Calculated properties

1. tetragonal Ti₂TaBi (P4/mmm, tetragonal): r2SCAN entropy at 298.15 K 137.96 J/(mol K)